Computed values

According to GW (G0W0@PBE), rock salt sodium chloride (space group Fm-3m, cubic) (2 GPa) has a calculated direct gap Eg,dir of 8.331 eV. In experiments on NaCl (NaCl structure, Fm-3m) at ambient pressure, the band gap is 8.5 eV (approximate value).
According to DFT-r2SCAN, triclinic Sc₅Rh₃S₁₂ (space group P-1, triclinic) has a volumetric mass density of 3.85 g/cc, an energy relative to competing phases of 32 meV/atom and a cohesive energy of 5.17 eV atom⁻¹.
According to DFT-PBEsol, NaCl-type calcium sulfide has a harmonic average of the effective mass of holes over crystal directions of 0.473 m0, an isotropic shear modulus μ (Hill approximation) of 42.14 GPa, a VRH Young's modulus of 103.0 GPa, a C11 of 139.2 GPa and a C12 of 23.12 GPa.
At the r²SCAN+rVV10 level, tetragonal ThCoSi (space group I4₁md, tetragonal) shows a calculated electronic band gap of 0.00 eV.
According to MACE-MPA-0 (machine-learned potential), hexagonal VTaC₂ (space group P-6m2, hexagonal) has a heat of formation of -0.35 eV atom⁻¹.
At the DFT-r2SCAN level, rhombohedral TiVC₂ (space group R-3m, rhombohedral) shows a heat of formation of -0.76 eV atom⁻¹.
According to DFT-PBE, tetragonal BaRh₂P₂ (space group I4/mmm, tetragonal) has an average volume per atom of 20.3 A^3/atom.
At the DFT-r2SCAN level, delafossite LaCuO₂ shows a compression modulus of 108 GPa. In the lab, it shows a bulk modulus of 154 GPa (delafossite, rhombohedral, powder, high-pressure XRD).
At the r²SCAN+rVV10 level, tetragonal Rb₂TeO₄ (rubidium tellurate) (space group I4/mmm, tetragonal) shows a volumetric mass density of 5.43 g/cc, an energy relative to competing phases of 7 meV/atom and a cohesive energy of 3.79 eV atom⁻¹.
According to DFT-r2SCAN, orthorhombic CsRb₂BiO₄ (space group Pmn2₁, orthorhombic) has a magnetic moment per atom of 0.00 Bohr magnetons per atom.
According to DFT-PBEsol, tetragonal ordered ZnSe₀.₅Te₀.₅ (space group P-4m2, tetragonal) (-1.2% (001) biaxial strain) has a vt (polycrystal) of 2.143 km s⁻¹ and a θD from elastic constants of 244.7 K.
At the rev-vdW-DF2 level, cubic ordered Mg₀.₂₅Cd₀.₇₅Se (space group P-43m, cubic) shows a volumetric mass density of 4.96 g/cc and an energy relative to competing phases of 6 meV/atom.